Simulation summary

When Pt₂Si(112) (I4/mmm) on a MoO₂(101̄) (P2₁/c) substrate is calculated with r2SCAN+rVV10, the ideal work of separation is 1.27 J/m2, the shortest nearest-neighbor distance across the interface is 1.66 Å and the ΔΦ (Pt₂Si relative to MoO₂) is 0.60 eV.
We ran r2SCAN+rVV10 on Cmce LaOS(110) on R3m Sb2TeSe2(0001) and found that its ideal work of separation is 0.37 J/m2 and its shortest nearest-neighbor distance across the interface is 3.17 Å.